Calculated properties

Task: estimate the diffusion Monte Carlo on cohesion (with LDA's fixed nodes, against r2SCAN) result for rhombohedral Al2CS [No. 166].
Answer: cohesive energy correction ΔE_coh from diffusion quantum Monte Carlo 0.01 eV per atom

Task: estimate the r2SCAN result for orthorhombic TiW [No. 65] (remark: the magnetic order is undecided).
Answer: highest magnetic moment on any atom 0.10 Bohr magnetons, magnetization 0.05 T, abs(P(EF)) 3 % and energy by which FM order is favored over the best competing order 0.0 meV per magnetic atom

Q: What does r2SCAN give for α-ZnP2 [No. 96]?
A: The number of electrons in occupied 3d states per Zn atom is 10, the VBM-referenced center of mass of the occupied Zn 3d partial DOS is -6.73 eV, the number of electrons in occupied 3p states per P atom is 3.8 and the VBM-referenced center of mass of the occupied P 3p partial DOS is -3.49 eV.

Task: estimate the r2SCAN result for tetragonal CaPtAs [No. 109].
Answer: shortest Pt–As distance 2.41 Å and shortest Ca–As distance 3.19 Å

Task: estimate the r2SCAN+rVV10 result for tetragonal La4Bi4O3S8F [No. 121].
Answer: interband part of Im ε(ω) at a photon energy of 3 eV 8.2 and interband part of Im ε(ω) at a photon energy of 5 eV 6.1

Q: What does PBEsol+DMFT give for Fe2Al [P-3m1]?
A: The maximum long-time d-shell magnetic moment in the paramagnetic phase is 1.570 Bohr magnetons and the maximum equal-time d-shell moment is 2.192 Bohr magnetons.

Q: What does r2SCAN give for tetragonal Pb2OF2 [No. 137]?
A: The upper limit of the phonon spectrum is 495 1/cm, the frequency of the highest longitudinal optical (LO) mode at the Γ point is 494 1/cm, the mean phonon frequency is 178 1/cm, the θD (from mean phonon frequency) is 342 K, the largest phonon band gap is 0 1/cm and the zero-point energy is 33.2 meV atom⁻¹.

Task: estimate the PBEsol result for monoclinic Pb7Ge5O16 [No. 6].
Answer: E_form -1.08 eV per atom